FeSi-type rhodium monogermanide by r2SCAN => total magnetic moment per atom 0.00 μB/atom
Fe1 Ni7 (space group P-6m2) by PBEsol => total magnetic moment per atom 0.88 μB/atom